## Ag3Zn2TaO6 (C2/m)
r2SCAN results
net moment: 0.00 μB/formula unit

## Ag2Ni3NbO8 (R-3m)
PBE+U results
remark: another spin order may be lower
net moment: 3.00 μB/formula unit

## ZnGaAlO4 (Cmcm)
r2SCAN results
net moment: 0.00 μB/formula unit

## CsNO3 (Pmmn, orthorhombic)
r2SCAN+rVV10 results
net moment: 0.00 μB/formula unit